phonons at Γ and the response to a field (r2SCAN+rVV10) predicts that hexagonal LiI has a static dielectric constant used in AMSET of 4.8 and an effective polar phonon energy of 42 meV.
phonons at Γ and the response to a field (r2SCAN+rVV10) gives AgCdInS₃ (space group Cm) a static dielectric constant used in AMSET of 9.6 and an effective polar phonon energy of 33 meV.